Compound  Case  Theory  Average linear CTE at room temperature [ppm/°C]  Isobaric heat capacity at room temperature [J/(mol K)]  Entropy at 298.15 K [J/(mol K)]  measured
clausthalite (PbSe)  at 6 GPa  DFT (PBEsol)  9.738  49.42  92.50  PbSe (NaCl type, Fm-3m) at ambient pressure: heat capacity = 50.3 J/(mol K) (300 K), standard entropy = 24.5 cal/(mol K) (298 K); PbSe (rock-salt, Fm-3m) at ambient pressure: linear thermal expansion coefficient = 19.5 10⁻⁶/K (300 K)